Computed values

When SrMn2H6 [I41md] (transition: Curie) is calculated with PBE force theorem, Monte Carlo, the T_C from force-theorem J_ij is 700 K. We ran PBE force theorem, Monte Carlo on GaCo4Fe3 [Im-3m] (transition: Curie) and found that its T_C from force-theorem J_ij is 1385 K.